Calculated properties

Q: What does DFT-r2SCAN give for BaCaSn (Pnma) (at 600 K)?
A: The frequency below which heat is carried in 100 nm grains (50%) is 39 cm-1 and the frequency below which heat is carried in 100 nm grains (90%) is 75 cm-1.

Q: What does HISS give for a neutral calcium monovacancy (VCa) (next to 4 Au and 3 Ga) in AuCa4Ga3 (Pmm2) (32-atom cell)?
A: The density of states within about 0.4 eV of the Fermi level is 0.405 states/eV per atom.

Q: What does HSE06 + SOC give for holes in pyrite-type PtBi2 (Pa-3)?
A: The Seebeck coefficient at 600 K (doping 1e+18 per cm³) is 13 μV/K, the Seebeck coefficient at 600 K (doping 1e+19 per cm³) is 14 μV/K, the Seebeck coefficient at 600 K (doping 1e+20 per cm³) is 17 μV/K and the Seebeck coefficient at 600 K (doping 1e+21 per cm³) is 32 μV/K.

Task: estimate the r2SCAN+rVV10 result for Be3Co (Fm-3m).
Answer: density 4.37 g/cm³, energy above competing phases 87 meV/atom, cohesive energy 4.29 eV/atom and states at Fermi level 0.41 per eV per atom

Task: estimate the DFT-r2SCAN result for Sr2HoSbO6 (P21/c).
Answer: elastic constant (C46) 5.4 GPa

Task: estimate the HISS+SOC result for MoN2Zr (Pmmn) (on the lattice of ZrTiN2).
Answer: density of states within about 0.2 eV of the Fermi level 0.400 states/eV per atom

Q: What does DFT-r2SCAN give for FeHf2Ir (P4/mmm)?
A: The site moments (Hf) is -0.20 μB, the site moments (Fe) is 1.56 μB and the site moments (Ir) is 0.25 μB.

In experiments on O2Sn (P42/mnm), the band gap is 3.5 eV (n-type electrode).
Q: What does v2-sregTM give for rutile O2Sn(101) (P42/mnm) (13.3 Å film)?
A: The computed smallest direct gap is 1.045 eV.

Q: What does r2SCAN+rVV10 give for Bi4GeSc5 (I4/m)?
A: The wavelength (dip in reflectance) is 740 nm and the reflectance (dip in reflectance) is 41 %.

Task: estimate the OFR2 result for Cl2F6Ru (R-3) (remark: doubtful: it includes the strain energy of another functional's geometry).
Answer: formation energy -1.28 eV per atom

Task: estimate the r2SCAN+rVV10 result for TlZnBr3 (P1).
Answer: formation energy -0.99 eV per atom

Q: What does r2SCAN + SOC give for holes in MgHfO3 (R3c)?
A: The Seebeck coefficient at 300 K (doping 1e+18 per cm³) is 741 μV/K, the Seebeck coefficient at 300 K (doping 1e+19 per cm³) is 543 μV/K, the Seebeck coefficient at 300 K (doping 1e+20 per cm³) is 348 μV/K and the Seebeck coefficient at 300 K (doping 1e+21 per cm³) is 179 μV/K.